DFT results

r2SCAN + spin-orbit coupling gives NiPt6Zn (P4/mmm, tetragonal) a magnetic anisotropy constant of 0.12 MJ/m³ and a magnetic anisotropy energy of 0.090 meV per magnetic atom. HSE predicts that BaPu4S8 (C2/m, monoclinic) has a calculated band gap of 0.56 eV. r²SCAN gives MgAu2Ga3 (Immm) a states at the Fermi level per eV per atom of its element (Au 5d) of 0.067, a states at the Fermi level per eV per atom of its element (Ga 4s) of 0.066 and a states at the Fermi level per eV per atom of its element (Ga 4p) of 0.30. r²SCAN predicts that V7Ir (I4/mmm) has an energy of formation of -0.31 eV/atom.